Simulation summary

* SnPbSeTe (Pmm2): optB88-vdW unit cell volume (4 atoms) 135.3 Å³, volume per atom 33.81 Å³
* SrCaMg$_4$Al$_2$Sn$_2$ (Amm2): HSE12 cell volume V 519.6 Å³, number of formula units Z 2
* Sc$_9$Bi$_5$O$_5$ (scandium bismuth oxide) (P-1): r²SCAN+rVV10 unit cell volume 738.0 Å³, number of atoms in the cell 38
* intermetallic PdTlPb (Fmmm): r2SCAN volume of the unit cell 554.9 Å³, number of formula units Z 8, volume per atom 23.12 Å³